DFT results

| crystal | space group | theory | wire-grid ER (193 nm) [dB] | optical transmittance of the wire grid at a wavelength of 193 nm [%] |
|---|---|---|---|---|
| CaHf3C2N2 | R-3m, no. 166 | Meep, on r2SCAN | 36.0 | 25 |